DFT results

r²SCAN with HSE06 band edges gives the interface between niobium-tin and aluminum nitride (10-10) (remark: this method failed its lab check) a ΦBn of 2.68 eV and a ΦBp of 2.93 eV.
r²SCAN+D3(BJ)+SOC gives 1T-VTe2 (P-3m1) a N(E) within ~0.2 eV of EF of 0.738 states/eV per atom, a highest spin magnetic moment among all atomic sites of 1.605 μ_B and a largest single-atom μ_orb (magnitude) of 0.049 μ_B.
GGA-PBEsol gives Mn2CrGeS6 (R3) (+3% uniaxial strain along [0001]) an atomic volume of 16 Å3/atom.
r²SCAN predicts that the 119Sn nuclear gamma resonance (NGR) spectrum of orthorhombic BaLaPd2Sn4 (Amm2) has an average isomer shift relative to CaSnO3 or SnO2 of 1.93 mm/s.
r²SCAN predicts that orthorhombic Sr3Ca4Sn4 (Immm) has a stiffness coefficient c44 of 13.3 GPa, a stiffness coefficient c55 of 17.9 GPa and a stiffness coefficient c66 of 31.7 GPa.
r²SCAN predicts that Rb2BaPa2O7 (I4/mmm) has a valence-band hole effective mass within the ab plane of 3.1 m_e and an effective mass of holes in the c direction of 5.8 m_e.
SG4 gives tetragonal TiRhCu2 (P4/mmm) (remark: without LO-TO splitting) an ω_max(Γ) of 263 1/cm.
a dielectric-dependent hybrid + SOC predicts that the interface of β-(Al0.125Ga0.875)2O3 with β-Al1.25In0.5Ga0.25O3 grown on β-Ga2O3(010) (remark: this method failed a lab check: barrier for holes) has a ΔEv (β-(Al0.125Ga0.875)2O3 relative to β-Al1.25In0.5Ga0.25O3) of 0.166 eV.